Compound & Space group & Method & Remark & Lowest photon energy with direct absorption coefficient α_dir ≥ 1 μm⁻¹ [eV] & Calculated energy difference ΔE (absorption onset minus band gap) [eV] & Lowest photon energy with direct absorption coefficient α_dir ≥ 10 μm⁻¹ [eV] & Absorption coefficient at 589 nm from direct transitions [per μm] & Ideal solar cell efficiency for a 0.5 μm thick absorber with direct absorption only [%] \\
\hline
Rb2ZnPt2O6 & C2/m & r2SCAN shifted to the HSE06 gap & - & 3.70 & 0.10 & 4.12 & 0.00 & 0.5 \\
hexagonal WO3 (tungsten(VI) oxide) & P6_3cm, #185 & r2SCAN shifted to the HSE06 gap & - & 4.10 & 0.79 & 4.54 & 0.00 & 0.2 \\
triclinic BaSiB2Se6 & P1, #1 & r2SCAN shifted to the HSE06 gap & - & 3.43 & 0.31 & 3.65 & 0.00 & 1.6 \\
monoclinic KPrSiS4 & P2_1, #4 & r2SCAN+rVV10 shifted to the HSE06 gap & 4f levels left out & 3.64 & 0.09 & 4.38 & 0.00 & 0.6 \\
NdGaO3 & Pnma & r2SCAN shifted to the HSE06 gap & 4f levels left out & 5.71 & 0.11 & 6.25 & 0.00 & 0.0 \\
trigonal cesium barium lead chloride Cs3BaPb2Cl9 & P-3m1, #164 & r2SCAN+rVV10 shifted to the HSE06 gap & - & 4.25 & 0.08 & 4.58 & 0.00 & 0.0 \\
orthorhombic CsRbGa2As2O7 & Imm2, #44 & r2SCAN shifted to the HSE06 gap & - & 5.04 & 0.23 & 5.45 & 0.00 & 0.0 \\
monoclinic C12H19NO6 & P2_1, #4 & r2SCAN+rVV10 shifted to the HSE06 gap & - & 5.09 & 0.00 & 5.46 & 0.00 & 0.0 \\
monoclinic Pb2GeF8 & C2/m, #12 & r2SCAN shifted to the HSE06 gap + spin-orbit coupling & - & 5.86 & 0.15 & 5.94 & 0.00 & 0.0 \\
Ba2UO2(PO4)2 & C2/m & r2SCAN shifted to the HSE06 gap & - & 4.45 & 0.19 & 4.76 & 0.00 & 0.0 \\
monoclinic zinc beryllium selenide ZnBeSe2 & Cm, #8 & r2SCAN shifted to the HSE06 gap & - & 3.63 & 0.14 & 4.32 & 0.00 & 0.9 \\
monoclinic NpF4 (neptunium tetrafluoride) & C2/c, #15 & r2SCAN shifted to the HSE06 gap & - & 3.91 & 0.02 & 6.79 & 0.00 & 0.1 \\